Computed values

monoclinic La8Au2Ga (space group C2/m, No. 12) / r2SCAN / states at Fermi level with spin-orbit coupling: 0.85 per eV per atom
HfTi2Nb (space group P21/m) / r2SCAN / states at Fermi level with spin-orbit coupling: 1.08 per eV per atom / cohesive energy with spin-orbit coupling: 5.35 eV/atom